When MgIrAsO6 in P-31c is calculated with r²SCAN, the field gradient Vzz (Mg) is -0.21 ×10²¹ V/m², the field gradient's asymmetry (Mg) is 0.00, the quadrupole coupling size (Mg) is 1.03 MHz, the highest NQR line (Mg) is 0.310 MHz, the field gradient Vzz (As) is 2.79 ×10²¹ V/m² and the field gradient's asymmetry (As) is 0.00.
We ran r²SCAN on FeIr5 in P2/m, monoclinic and found that its field gradient Vzz (Fe) is -1.93 ×10²¹ V/m².
We ran r²SCAN+U on MgFe3(P2O7)2 in P21/c and found that its field gradient Vzz (Mg) is 1.29 ×10²¹ V/m², its field gradient's asymmetry (Mg) is 0.87, its quadrupole coupling size (Mg) is 6.19 MHz and its highest NQR line (Mg) is 1.67 MHz.
We ran r²SCAN+rVV10 on CaSn2P2 in P63/mmc and found that its field gradient Vzz (Ca) is -0.019 ×10²¹ V/m², its field gradient's asymmetry (Ca) is 0.00, its quadrupole coupling size (Ca) is 0.019 MHz, its highest NQR line (Ca) is 0.004 MHz, its field gradient Vzz (Sn) is -11.9 ×10²¹ V/m² and its field gradient's asymmetry (Sn) is 0.00.
When LaYGaSn in Amm2, orthorhombic is calculated with r²SCAN, the field gradient Vzz (Ga) is -5.24 ×10²¹ V/m², the field gradient's asymmetry (Ga) is 0.55, the quadrupole coupling size (Ga) is 21.7 MHz, the highest NQR line (Ga) is 11.4 MHz, the field gradient Vzz (Sn) is -8.25 ×10²¹ V/m² and the field gradient's asymmetry (Sn) is 0.97.
When Pt3Bi2Te2 in C2/m, monoclinic is calculated with r²SCAN, the field gradient Vzz (Bi) is -15.5 ×10²¹ V/m², the field gradient's asymmetry (Bi) is 0.94, the quadrupole coupling size (Bi) is 158 MHz, the highest NQR line (Bi) is 24.3 MHz, the field gradient Vzz (Te) is 17.9 ×10²¹ V/m² and the field gradient's asymmetry (Te) is 0.78.
When C4H4BrKN2O3 in P21/c, monoclinic is calculated with r²SCAN+rVV10, the field gradient Vzz (K) is 0.93 ×10²¹ V/m², the field gradient's asymmetry (K) is 0.78, the quadrupole coupling size (K) is 1.36 MHz, the highest NQR line (K) is 0.746 MHz, the field gradient Vzz (Br) is 3.59 ×10²¹ V/m² and the field gradient's asymmetry (Br) is 0.92.
When Rb3GaBi2 in Ibam, orthorhombic is calculated with r²SCAN+rVV10, the field gradient Vzz (Ga) is 0.71 ×10²¹ V/m², the field gradient's asymmetry (Ga) is 0.24, the quadrupole coupling size (Ga) is 2.92 MHz, the highest NQR line (Ga) is 1.47 MHz, the field gradient Vzz (Bi) is -58.5 ×10²¹ V/m² and the field gradient's asymmetry (Bi) is 0.36.